Simulation summary

formula; symmetry; theory; result
orthorhombic Sc3CdAg2Sn3; No. 38; PBEsol; unit-cell volume (18 atoms) 380.9 Å³
monoclinic Ga3AlSb4; No. 8; PET-OMAD-S (machine-learned potential); "volume of the unit cell 458.6 Å³; number of atoms in the cell 16"
monoclinic GdGa3O6; No. 12; PBE; "unit cell volume 259.5 Å³; number of formula units Z 2"
orthorhombic Mg2Hg2Te3Se; No. 42; B3LYP+SOC; "cell volume 1093 Å³; number of formula units Z 4"